DFT results

When Gd3CuSiS7 in P63, no. 173 (T = 600 K) is calculated with r2SCAN, the frequency below which heat is carried (50%) is 39 cm-1 and the frequency below which heat is carried (90%) is 99 cm-1.
We ran r²SCAN+rVV10 shifted to the HSE06 gap on Rb3LiCu2Cl8 in C2/m, no. 12 and found that its calculated onset above band gap is 0.02 eV, its onset of direct absorption at 10 per μm is 2.25 eV, its direct absorption at 589 nm is 0.00 per μm and its efficiency of an ideal solar cell 0.5 μm thick by direct absorption is 17.6 %.
We ran r²SCAN+rVV10 on CsP7 in Pbcm and found that its rms displacement at 298 K (Cs, a) is 0.158 Å, its rms displacement at 298 K (Cs, b) is 0.186 Å, its rms displacement at 298 K (Cs, c) is 0.165 Å, its rms displacement at 298 K (P, a) is 0.159 Å, its rms displacement at 298 K (P, b) is 0.162 Å and its rms displacement at 298 K (P, c) is 0.121 Å.
When Si as a dilute alloying solute in MoN (molybdenum mononitride) in P63/mmc, no. 194 is calculated with r2SCAN (remark: it replaces Mo; with a chemical potential of 0.0 eV for the replaced atom), the heat of solution from its element is 1.98 eV.